First-principles data

Task: estimate the DFT (r2SCAN) result for Eu7Cl2F12 [P-6].
Answer: effective mass of electrons 0.61 mₑ

Task: estimate the r2SCAN+rVV10 result for C6H15ClN2O [P21].
Answer: effective mass of electrons 11.00 mₑ